Simulation summary

* ordered Sc₁.₅In₀.₅N (P6₃/mmc): DFT-r2SCAN thermal pressure coefficient along the a axis at 300 K 3.4 MPa/K, ∂Pb/∂T at constant strain at 300 K 3.4 MPa/K, thermal pressure coefficient along the c axis at 300 K 2.8 MPa/K